When the (100) surface of NiSr2O3Cl (space group P4/nmm) (3.8 Å thick) is calculated with PBEsol+DMFT, the electronic specific-heat coefficient γ is 40.334 mJ/(mol K²).

When Pb3NiN2O (space group P4/mmm) is calculated with PBEsol+DMFT, the electronic specific-heat coefficient γ is 8.904 mJ/(mol K²).

We ran PBEsol+DMFT on NiTa2 (space group I4/mmm) (in the Ta2Pt lattice) and found that its electronic specific-heat coefficient γ is 8.427 mJ/(mol K²).

When AgPdZr (space group I4mm) is calculated with PBEsol+DMFT, the electronic specific-heat coefficient γ is 3.351 mJ/(mol K²).

When NiTaSi (space group P-62m) is calculated with PBEsol+DMFT, the electronic specific-heat coefficient γ is 5.142 mJ/(mol K²).

When Y4Co4InGa (space group C2) is calculated with PBEsol+DMFT, the electronic specific-heat coefficient γ is 33.26 mJ/(mol K²).

When Fe5B2Si (space group I4/mcm) is calculated with PBEsol+DMFT, the electronic specific-heat coefficient γ is 70.856 mJ/(mol K²).

We ran PBEsol+DMFT on Al2Cu3AgNi2 (space group R3m) and found that its electronic specific-heat coefficient γ is 8.512 mJ/(mol K²).

We ran PBEsol+DMFT on ZrNbSb (space group Fmmm) and found that its electronic specific-heat coefficient γ is 4.092 mJ/(mol K²).

We ran PBEsol+DMFT on CrB-type niobium monoboride (NbB) (uniaxially strained by -1% along [100]) and found that its electronic specific-heat coefficient γ is 1.296 mJ/(mol K²). When unstrained NbB (Cmcm) is measured, the Sommerfeld coefficient is 1.55 mJ/(mol K²).

We ran PBEsol+DMFT on VTi5 (space group P-62m) and found that its electronic specific-heat coefficient γ is 30.858 mJ/(mol K²).

When Ti2IrPtNi2Ga2 (space group P-4m2) is calculated with PBEsol+DMFT, the electronic specific-heat coefficient γ is 21.744 mJ/(mol K²).

We ran PBEsol+DMFT on TaRh2Al (space group P4/mmm) and found that its electronic specific-heat coefficient γ is 4.716 mJ/(mol K²).

We ran PBEsol+DMFT on ScTiO (space group P4/nmm) and found that its electronic specific-heat coefficient γ is 5.820 mJ/(mol K²).

When NbMoSeTe3 (space group P3m1) (in the MoVSeTe3 lattice) is calculated with PBEsol+DMFT, the electronic specific-heat coefficient γ is 11.616 mJ/(mol K²).

We ran PBEsol+DMFT on NiFe3N4 (space group P-43m) and found that its electronic specific-heat coefficient γ is 15.512 mJ/(mol K²).

When IrCo3Na4Te8 (space group R-3m) is calculated with PBEsol+DMFT, the electronic specific-heat coefficient γ is 13.50 mJ/(mol K²).

We ran PBEsol+DMFT on Ti3VC2P2 (space group P-3m1) (+2.4% uniaxial strain along [0001]) and found that its electronic specific-heat coefficient γ is 11.856 mJ/(mol K²).

We ran PBEsol+DMFT on Sc2ZrTaNi8Ga4 (space group Imm2) and found that its electronic specific-heat coefficient γ is 31.36 mJ/(mol K²).

When MoS3 (space group Cmcm) is calculated with PBEsol+DMFT, the electronic specific-heat coefficient γ is 3.276 mJ/(mol K²).

We ran PBEsol+DMFT on Cu2AsTe (space group P-6m2) (on the lattice of Pd2AsTe) and found that its electronic specific-heat coefficient γ is 5.112 mJ/(mol K²).

We ran PBEsol+DMFT on In2Rh4HfSi (space group P4/mmm) and found that its electronic specific-heat coefficient γ is 8.816 mJ/(mol K²).

When Cu3CdZn2S6 (space group P3m1) is calculated with PBEsol+DMFT, the electronic specific-heat coefficient γ is 14.89 mJ/(mol K²).

When Al4CoRu2 (space group P4/mmm) is calculated with PBEsol+DMFT, the electronic specific-heat coefficient γ is 4.942 mJ/(mol K²).

When Fe5W (space group P-62m) is calculated with PBEsol+DMFT, the electronic specific-heat coefficient γ is 26.430 mJ/(mol K²).

We ran PBEsol+DMFT on Pt2Rh3Co2 (space group C2/m) and found that its electronic specific-heat coefficient γ is 74.34 mJ/(mol K²).

When GaCo2Ge (space group Fm-3m) (uniaxially strained by +1.5% along [111]) is calculated with PBEsol+DMFT, the electronic specific-heat coefficient γ is 26.736 mJ/(mol K²).

When Sn8CoFe3 (space group P422) is calculated with PBEsol+DMFT (remark: not the ground state), the electronic specific-heat coefficient γ is 151.4 mJ/(mol K²).

When MoReP2 (space group P63/mmc) is calculated with PBEsol+DMFT, the electronic specific-heat coefficient γ is 3.888 mJ/(mol K²).

We ran PBEsol+DMFT on Al2NiRu2Ti (space group P4mm) and found that its electronic specific-heat coefficient γ is 5.070 mJ/(mol K²).

When a (010) slab of NiSc2As (approximately 9 Å thick, indexed in the ordered unit cell, with Pt on the outermost Ni sites) is calculated with PBEsol+DMFT, the electronic specific-heat coefficient γ is 10.644 mJ/(mol K²).

When ZnFeSc4 (space group P4/mmm) is calculated with PBEsol+DMFT, the electronic specific-heat coefficient γ is 13.062 mJ/(mol K²).